Calculated properties

Zr4Ti2Sn3C3 in C2/c, No. 15 | r2SCAN | plasma frequency: 3.65 eV | rms Fermi velocity: 4.78 ×10⁵ m/s | resistivity times mean free path: 18.9 ×10⁻¹⁶ Ω m² | lowest plasma frequency: 2.87 eV | highest plasma frequency: 3.99 eV | resistivity times mean free path along best axis: 15.9 ×10⁻¹⁶ Ω m²
La2MgAu4Ga3 in P-4m2, No. 115 | r2SCAN | plasma frequency: 4.16 eV | rms Fermi velocity: 5.12 ×10⁵ m/s | resistivity times mean free path: 15.4 ×10⁻¹⁶ Ω m² | lowest plasma frequency: 3.23 eV | highest plasma frequency: 4.56 eV | resistivity times mean free path along best axis: 12.6 ×10⁻¹⁶ Ω m²
ScCoZn11 in C2/m, No. 12 | r2SCAN | plasma frequency: 3.36 eV | rms Fermi velocity: 4.10 ×10⁵ m/s | resistivity times mean free path: 19.5 ×10⁻¹⁶ Ω m² | lowest plasma frequency: 2.97 eV | highest plasma frequency: 3.85 eV | resistivity times mean free path along best axis: 16.9 ×10⁻¹⁶ Ω m²
Ca3ZnGa2 in P4/mmm | r2SCAN | plasma frequency: 5.93 eV | rms Fermi velocity: 8.16 ×10⁵ m/s | resistivity times mean free path: 11.9 ×10⁻¹⁶ Ω m² | lowest plasma frequency: 5.91 eV | highest plasma frequency: 5.96 eV | resistivity times mean free path along best axis: 11.9 ×10⁻¹⁶ Ω m²
Ca2Pt3Ge in R-3m, No. 166 | r2SCAN | plasma frequency: 5.19 eV | rms Fermi velocity: 6.49 ×10⁵ m/s | resistivity times mean free path: 12.9 ×10⁻¹⁶ Ω m² | lowest plasma frequency: 4.23 eV | highest plasma frequency: 6.72 eV | resistivity times mean free path along best axis: 8.40 ×10⁻¹⁶ Ω m²
La4Cu3O4Se4 in I-42m, No. 121 | r2SCAN | plasma frequency: 1.56 eV | rms Fermi velocity: 2.27 ×10⁵ m/s | resistivity times mean free path: 47.1 ×10⁻¹⁶ Ω m² | lowest plasma frequency: 0.83 eV | highest plasma frequency: 1.82 eV | resistivity times mean free path along best axis: 34.4 ×10⁻¹⁶ Ω m²
RaCoAm2S5 in I4/mcm, No. 140 | r2SCAN | plasma frequency: 0.57 eV | rms Fermi velocity: 0.70 ×10⁵ m/s | resistivity times mean free path: 115 ×10⁻¹⁶ Ω m² | lowest plasma frequency: 0.55 eV | highest plasma frequency: 0.61 eV | resistivity times mean free path along best axis: 96.9 ×10⁻¹⁶ Ω m²
Zr4Fe2Ga5 in P2/m, No. 10 | r2SCAN | plasma frequency: 3.18 eV | rms Fermi velocity: 3.85 ×10⁵ m/s | resistivity times mean free path: 19.8 ×10⁻¹⁶ Ω m² | lowest plasma frequency: 2.53 eV | highest plasma frequency: 3.97 eV | resistivity times mean free path along best axis: 13.4 ×10⁻¹⁶ Ω m²
Zr5GeBi2 in Pbam, No. 55 | r2SCAN | plasma frequency: 1.88 eV | rms Fermi velocity: 2.26 ×10⁵ m/s | resistivity times mean free path: 34.4 ×10⁻¹⁶ Ω m² | lowest plasma frequency: 1.75 eV | highest plasma frequency: 1.95 eV | resistivity times mean free path along best axis: 32.5 ×10⁻¹⁶ Ω m²
ScHfCu10 in Pmmm, No. 47 | r2SCAN | plasma frequency: 4.89 eV | rms Fermi velocity: 4.27 ×10⁵ m/s | resistivity times mean free path: 9.67 ×10⁻¹⁶ Ω m² | lowest plasma frequency: 4.07 eV | highest plasma frequency: 6.07 eV | resistivity times mean free path along best axis: 6.70 ×10⁻¹⁶ Ω m²
Ta4Fe5Zn in P4/mmm, No. 123 | r2SCAN | plasma frequency: 2.43 eV | rms Fermi velocity: 2.55 ×10⁵ m/s | resistivity times mean free path: 25.4 ×10⁻¹⁶ Ω m² | lowest plasma frequency: 0.77 eV | highest plasma frequency: 2.93 eV | resistivity times mean free path along best axis: 17.7 ×10⁻¹⁶ Ω m²
Ca3La2Mg4 in P-3m1, No. 164 | r2SCAN | plasma frequency: 2.35 eV | rms Fermi velocity: 2.74 ×10⁵ m/s | resistivity times mean free path: 26.6 ×10⁻¹⁶ Ω m² | lowest plasma frequency: 2.27 eV | highest plasma frequency: 2.50 eV | resistivity times mean free path along best axis: 23.7 ×10⁻¹⁶ Ω m²
Tl2SnTeSe in P21/m, No. 11 | r2SCAN+rVV10 | plasma frequency: 0.77 eV | rms Fermi velocity: 4.08 ×10⁵ m/s | resistivity times mean free path: 363 ×10⁻¹⁶ Ω m² | lowest plasma frequency: 0.68 eV | highest plasma frequency: 0.83 eV | resistivity times mean free path along best axis: 310 ×10⁻¹⁶ Ω m²
Ba2Au6InGa in C2/m, No. 12 | r2SCAN | plasma frequency: 3.38 eV | rms Fermi velocity: 5.68 ×10⁵ m/s | resistivity times mean free path: 25.9 ×10⁻¹⁶ Ω m² | lowest plasma frequency: 2.80 eV | highest plasma frequency: 3.66 eV | resistivity times mean free path along best axis: 22.7 ×10⁻¹⁶ Ω m²
AuZn2Sn4 in R-3m | r2SCAN | plasma frequency: 5.33 eV | rms Fermi velocity: 9.42 ×10⁵ m/s | resistivity times mean free path: 17.4 ×10⁻¹⁶ Ω m² | lowest plasma frequency: 4.78 eV | highest plasma frequency: 5.58 eV | resistivity times mean free path along best axis: 16.0 ×10⁻¹⁶ Ω m²
CaSn2Bi2 in R-3m, No. 166 | r2SCAN+rVV10 | plasma frequency: 1.20 eV | rms Fermi velocity: 5.11 ×10⁵ m/s | resistivity times mean free path: 185 ×10⁻¹⁶ Ω m² | lowest plasma frequency: 0.88 eV | highest plasma frequency: 1.33 eV | resistivity times mean free path along best axis: 160 ×10⁻¹⁶ Ω m²
LaRhIrP2 in P4/nmm, No. 129 | r2SCAN | plasma frequency: 3.20 eV | rms Fermi velocity: 3.84 ×10⁵ m/s | resistivity times mean free path: 19.8 ×10⁻¹⁶ Ω m² | lowest plasma frequency: 2.27 eV | highest plasma frequency: 3.58 eV | resistivity times mean free path along best axis: 16.2 ×10⁻¹⁶ Ω m²
Mg3Ag2In in P4/mmm, No. 123 | r2SCAN | plasma frequency: 7.71 eV | rms Fermi velocity: 12.3 ×10⁵ m/s | resistivity times mean free path: 10.6 ×10⁻¹⁶ Ω m² | lowest plasma frequency: 7.60 eV | highest plasma frequency: 7.77 eV | resistivity times mean free path along best axis: 10.5 ×10⁻¹⁶ Ω m²
V3SiC in Pnma, No. 62 | r2SCAN | plasma frequency: 2.61 eV | rms Fermi velocity: 2.45 ×10⁵ m/s | resistivity times mean free path: 20.5 ×10⁻¹⁶ Ω m² | lowest plasma frequency: 2.23 eV | highest plasma frequency: 3.04 eV | resistivity times mean free path along best axis: 16.1 ×10⁻¹⁶ Ω m²
U2N3 in P-3m1, No. 164 | r2SCAN | plasma frequency: 1.25 eV | rms Fermi velocity: 1.62 ×10⁵ m/s | resistivity times mean free path: 53.8 ×10⁻¹⁶ Ω m² | lowest plasma frequency: 1.17 eV | highest plasma frequency: 1.40 eV | resistivity times mean free path along best axis: 44.1 ×10⁻¹⁶ Ω m²
AgAu3Zn2 in Cmmm, No. 65 | r2SCAN | plasma frequency: 8.21 eV | rms Fermi velocity: 13.1 ×10⁵ m/s | resistivity times mean free path: 9.82 ×10⁻¹⁶ Ω m² | lowest plasma frequency: 7.75 eV | highest plasma frequency: 8.55 eV | resistivity times mean free path along best axis: 8.85 ×10⁻¹⁶ Ω m²
DyZrSb in I4/mmm, No. 139 | r2SCAN+rVV10 | plasma frequency: 2.72 eV | rms Fermi velocity: 2.74 ×10⁵ m/s | resistivity times mean free path: 20.7 ×10⁻¹⁶ Ω m² | lowest plasma frequency: 2.20 eV | highest plasma frequency: 2.95 eV | resistivity times mean free path along best axis: 17.9 ×10⁻¹⁶ Ω m²
La3Cu2Al2 in Immm | r2SCAN | plasma frequency: 2.65 eV | rms Fermi velocity: 3.12 ×10⁵ m/s | resistivity times mean free path: 23.2 ×10⁻¹⁶ Ω m² | lowest plasma frequency: 2.07 eV | highest plasma frequency: 2.97 eV | resistivity times mean free path along best axis: 18.8 ×10⁻¹⁶ Ω m²
zinc-blende InBi | r2SCAN+rVV10 | plasma frequency: 0.31 eV | rms Fermi velocity: 3.19 ×10⁵ m/s
La2Ru3Ga9 in Cmcm, No. 63 | r2SCAN | plasma frequency: 2.21 eV | rms Fermi velocity: 2.57 ×10⁵ m/s | resistivity times mean free path: 28.7 ×10⁻¹⁶ Ω m² | lowest plasma frequency: 1.75 eV | highest plasma frequency: 2.41 eV | resistivity times mean free path along best axis: 24.6 ×10⁻¹⁶ Ω m²
Sr4Au2O in I4/mmm, No. 139 | r2SCAN | plasma frequency: 2.94 eV | rms Fermi velocity: 5.14 ×10⁵ m/s | resistivity times mean free path: 31.0 ×10⁻¹⁶ Ω m² | lowest plasma frequency: 2.04 eV | highest plasma frequency: 3.30 eV | resistivity times mean free path along best axis: 25.1 ×10⁻¹⁶ Ω m²
MnAl3 in P42/mnm, No. 136 | r2SCAN | plasma frequency: 0.94 eV | rms Fermi velocity: 2.25 ×10⁵ m/s | resistivity times mean free path: 139 ×10⁻¹⁶ Ω m² | lowest plasma frequency: 0.92 eV | highest plasma frequency: 0.99 eV | resistivity times mean free path along best axis: 139 ×10⁻¹⁶ Ω m²
CaY3Zn2 in P4/mmm | r2SCAN | plasma frequency: 2.63 eV | rms Fermi velocity: 2.69 ×10⁵ m/s | resistivity times mean free path: 22.0 ×10⁻¹⁶ Ω m² | lowest plasma frequency: 1.78 eV | highest plasma frequency: 2.97 eV | resistivity times mean free path along best axis: 18.2 ×10⁻¹⁶ Ω m²
Li2IrSi3 in P63/mmc, No. 194 | r2SCAN | plasma frequency: 4.13 eV | rms Fermi velocity: 6.14 ×10⁵ m/s | resistivity times mean free path: 18.2 ×10⁻¹⁶ Ω m² | lowest plasma frequency: 3.91 eV | highest plasma frequency: 4.53 eV | resistivity times mean free path along best axis: 16.1 ×10⁻¹⁶ Ω m²
LaIrC2 in Cc | r2SCAN | plasma frequency: 1.20 eV | rms Fermi velocity: 2.32 ×10⁵ m/s | resistivity times mean free path: 83.2 ×10⁻¹⁶ Ω m² | lowest plasma frequency: 0.65 eV | highest plasma frequency: 1.44 eV | resistivity times mean free path along best axis: 58.9 ×10⁻¹⁶ Ω m²
Cs2KPa2O7 in I4/mmm | r2SCAN | plasma frequency: 1.43 eV | rms Fermi velocity: 1.82 ×10⁵ m/s | resistivity times mean free path: 49.9 ×10⁻¹⁶ Ω m² | lowest plasma frequency: 0.62 eV | highest plasma frequency: 1.69 eV | resistivity times mean free path along best axis: 36.5 ×10⁻¹⁶ Ω m²
Zr2Mo in C2/m, No. 12 | r2SCAN | plasma frequency: 4.42 eV | rms Fermi velocity: 3.76 ×10⁵ m/s | resistivity times mean free path: 10.3 ×10⁻¹⁶ Ω m² | lowest plasma frequency: 3.48 eV | highest plasma frequency: 4.85 eV | resistivity times mean free path along best axis: 8.56 ×10⁻¹⁶ Ω m²